Simulation summary

CuBe$_{2}$BS$_{4}$ (Pmn2$_{1}$), temperature: 300, carriers: holes, doping: 19; AMSET in r2SCAN with spin-orbit coupling; mobility of holes at 300 K by AMSET 60 cm²/(V s); Seebeck coefficient with 10¹⁹ holes per cm³ at 300 K by AMSET 403 μV/K